Q: What does r2SCAN give for orthorhombic Ba2Zn3 (Cmce)?
A: The cell volume (Z = 4) is 563.2 Å³.

Task: estimate the LDA result for cubic Ba2CuIn (Fm-3m).
Answer: unit cell volume (Z = 4) 506.4 Å³ and volume per atom 31.65 Å³

Q: What does mBEEF give for TiV3C2 (P3m1)?
A: The volume of the unit cell (6 atoms) is 66.88 Å³.

Task: estimate the r2SCAN+rVV10 result for Bi4S3 (R3m).
Answer: cell volume (hexagonal axes) 651.8 Å³ and number of atoms in the cell 21

Q: What does r2SCAN0 give for Rb2MnCl5Br (I4mm)?
A: The conventional cell volume is 500.7 Å³ and the number of atoms in the cell is 18.

Task: estimate the MACE-MPA-0 (machine-learned potential) result for triclinic Mg2Ag3PdAl4 (P1) (remark: doubtful).
Answer: cell volume V 174.7 Å³ and number of formula units Z 1

Task: estimate the r2SCAN result for body-centered cubic cadmium metal.
Answer: unit-cell volume 44.16 Å³ and number of atoms in the cell 2

Q: What does LDA give for tetragonal Mo5Ge3 (I4/mcm)?
A: The conventional cell volume is 464.5 Å³ and the number of atoms in the cell is 32.

Q: What does PBEsol give for AgGaO2 (C2/m)?
A: The unit-cell volume (Z = 2) is 95.44 Å³.

Task: estimate the mBEEF result for rhombohedral Ta2W3Ge (R-3m).
Answer: unit cell volume (hexagonal axes, 18 atoms) 292.5 Å³ and volume per atom 16.25 Å³

Task: estimate the r2SCAN+U result for triclinic Li3Ti2V3O10 (P-1).
Answer: volume of the conventional unit cell 182.3 Å³ and number of formula units Z 1

Q: What does HSE06+D3(BJ) give for trigonal As5P3 (P3m1)?
A: The unit cell volume (Z = 1) is 165.8 Å³.